Computed values

Crystal  Symmetry  Theory  Formation energy per atom [eV/atom]
Ho1 O2 Rb1  R-3m  DFT (PBE)  -2.69
F7 Pb1 Ta1  P2₁  r2SCAN meta-GGA  -3.23
LiYCl2  P63/mmc  r²SCAN+rVV10  -1.84
Au2 In1 S4 Tl1  P2/m  r2SCAN meta-GGA  -0.32